Simulation summary

formula & symmetry & system & method & result \\
\hline
MnSb$_4$O$_{12}$ & P1, No. 1 & - & r2SCAN+U & V$_{zz}$(Mn) 2.09 ×10²¹ V/m²; η of the EFG at Mn 0.98; magnitude of the Mn quadrupole coupling constant 16.7 MHz; highest ν$_{NQR}$(Mn) 4.43 MHz \\
InGaAs$_2$ & - & (110)-oriented film, about 8 Å thick & HISS+SOC & calculated band gap 1.82 eV \\
CaSiP2 & P41212 & - & HSE & calculated direct gap E$_g$^dir 1.72 eV; calculated band gap with SOC 1.72 eV \\
Cu$_2$SbBr$_6$ & C2/m, No. 12 & - & r2SCAN+U+rVV10 & PDOS(E$_F$) of copper 3d orbitals per eV per atom of Cu 0.55; PDOS(E$_F$) of antimony 5s orbitals per eV per atom of Sb 0.19; PDOS(E$_F$) of antimony 5p orbitals per eV per atom of Sb 0.011; PDOS(E$_F$) of bromine 4p orbitals per eV per atom of Br 0.34 \\